Computed values

kesterite Cu2ZnGeS4 (space group I-4) was studied in DFT (r2SCAN), where its unit cell volume (Z = 2) equals 296.5 Å³.